Computed values

At the r2SCAN+rVV10 level, LaIn₂Bi in P4/mmm shows a shear modulus G of 24.3 GPa, a Young's modulus E of 63.6 GPa, a Poisson's coefficient ν of 0.31, a mass per unit volume of 8.52 g/cm³, a bulk modulus (K) of 55.4 GPa and a universal anisotropy index A^U of 0.47.

At the r2SCAN level, CeRh₆Si₄ in P6̄m2 shows a magnetic moment of 0.00 μ_B/atom.